DFT results

r2SCAN+U predicts that Mn2ZrF8 (I-4) has a mean Bader atomic volume of manganese of 10.1 Å3, a mean Bader atomic volume of zirconium of 9.3 Å3 and a mean Bader atomic volume of fluorine of 13.3 Å3.
r2SCAN with HSE06 band edges gives HfGe2 on c-BN(001) (remark: this method failed its lab check) an electron Schottky barrier of 4.18 eV and a hole Schottky barrier of 1.61 eV.
PBEsol predicts that V2W3CN4 (P3m1) has a resistivity ρ at 300 K of 22.9 μΩ-cm.
r2SCAN+rVV10 and PBEsol+U gives CrSiTe3 (R-3) a frequency of the strongest IR mode of 364 cm⁻¹, an intensity of the strongest IR band of 303 km/mol, a total intensity of the IR-active modes of 456 km/mol and a highest longitudinal-optic (LO) polar mode frequency of 368 cm⁻¹.
r2SCAN+U gives FrAlCr2O8 (P-3m1) an Al 3p electron count per atom (filled states) of 0.6, a centroid of the occupied Al 3p PDOS (E_VBM = 0) of -4.74 eV, a Cr 3d electron count per atom (filled states) of 3.9, a centroid of the occupied Cr 3d PDOS (E_VBM = 0) of -3.95 eV, an O 2p electron count per atom (filled states) of 4.8 and a centroid of the occupied O 2p PDOS (E_VBM = 0) of -2.47 eV.
r2SCAN gives Sr2YBiCu2O7 (Ima2) an electron effective mass along b of 0.70 mₑ, a me* along c of 0.71 mₑ and an effective mass of electrons along the crystallographic a axis of 7.0 mₑ.
PBEsol gives Ta8Re (I4/mmm) a density of states within about 0.2 eV of the Fermi energy of 1.035 states/eV per atom.
r2SCAN predicts that Ho2S3 (Pnma) has a single-crystal elastic constant C44 of 56.7 GPa, a single-crystal elastic constant C55 of 47.9 GPa and a single-crystal elastic constant C66 of 44.5 GPa.
r2SCAN predicts that Ag3(AsF6)F6 (P-1) has a single-crystal elastic constant C11 of 30.6 GPa, a single-crystal elastic constant C12 of 26.5 GPa, a single-crystal elastic constant C13 of 3.2 GPa, a single-crystal elastic constant C22 of 51.4 GPa, a single-crystal elastic constant C23 of 8.7 GPa and a single-crystal elastic constant C33 of 65.1 GPa.
r2SCAN+U+rVV10 predicts that Fe(BF4)2 (iron(II) tetrafluoroborate) (C2/m) has a magnetic transition temperature (MFA) of 1.4 K, a Weiss constant θ of -1.3 K, a spin-wave bandwidth of 0.19 meV, a max. magnon speed of 0.13 km s⁻¹ and a lowest magnon velocity of 0.01 km s⁻¹.
PBEsol predicts that V2MoSi (Ama2) (remark: without LO-TO splitting) has a maximum zone-center phonon frequency (no LO-TO splitting) of 366 cm⁻¹.
SCAN gives Ca2PtPd (P4/mmm) a cell volume per atom of 20.7 Å³ per atom.
r2SCAN gives D022 tantalum trialuminide a calculated bandgap of 0.00 eV. Experimentally, it has a band gap of 0 eV (metallic, no gap).
HSE06 predicts that the (010) surface plane of Sn4OF6 (P2_12_12_1) (10.7 Å slab) has a valence band maximum below the vacuum level of 6.25 eV.
TM gives MoPd4 (R-3m) ((0001) biaxial strain, ε = +1.5%) a density of states within about 0.2 eV of the Fermi energy of 1.329 states/eV per atom, a ΔE vs. the undeformed cell of 8.542 meV atom⁻¹ and a mean in-plane normal stress in the tension-positive convention of 6.021 GPa.
r2SCAN+rVV10 gives CuSO4 (copper sulfate) (P2_1/m) (temp. 300 K) a 50% quantile of the κL-weighted phonon frequency distribution of 51 cm⁻¹ and a 90% quantile of the κL-weighted phonon frequency distribution of 184 cm⁻¹.
HSE06 predicts that Sc4RuFe (I422) (under an applied pressure of 4 GPa) has a calculated bandgap of 0.00 eV.
r2SCAN predicts that CoFeS4 (P21/c) has an EFG tensor eigenvalue Vzz for Co of -2.81 ×10²¹ V/m², a Co-site field-gradient asymmetry parameter of 0.55, an absolute value of the nuclear quadrupole coupling constant of cobalt of 28.5 MHz, a position of the highest-frequency peak in the cobalt NQR spectrum of 5.91 MHz, an EFG tensor eigenvalue Vzz for Fe of -2.85 ×10²¹ V/m² and a Fe-site field-gradient asymmetry parameter of 0.36.
r2SCAN predicts that CaMg6Si2 (P4/mmm) has a worst-axis resistivity scaling figure of merit ρ0 × λ of 18.1 ×10⁻¹⁶ Ω m².
r2SCAN with HSE06 band edges gives F vacancy in ScF3 (Pm-3m) a transition level ε(+1/0) measured from the VBM of 6.99 eV, a transition level ε(+1/0) measured down from the CBM of 1.81 eV, a transition level ε(0/−1) measured from the VBM of 8.22 eV and a transition level ε(0/−1) measured down from the CBM of 0.58 eV.
HISS gives the (11-20) surface plane of Al4NP3 (R3m) (7.4 Å slab) a calculated bandgap of 2.65 eV.
r2SCAN+rVV10 with HSE06 band edges predicts that F-43m GaSb(110) on I41/amd ZrSiO4(100) has a valence-band offset (GaSb minus ZrSiO4) of 4.62 eV and a conduction-band offset (GaSb minus ZrSiO4) of -1.25 eV.
HSE06 gives ordered LaAlTe0.5Se2.5 (Amm2) a calculated smallest direct gap of 0.87 eV.
r2SCAN with HSE06 band edges gives Ga vacancy in InGa3N4 (Cm) (site 2a at 0.75 0 0.09) (remark: further charges may be stable) a number of unpaired spins in charge state +3 of 0.00, a number of unpaired spins in charge state +2 of 1, a number of unpaired spins in charge state +1 of 0.00, a number of unpaired spins in charge state -1 of 2, a number of unpaired spins in charge state -2 of 1 and a number of unpaired spins in charge state -3 of 0.00.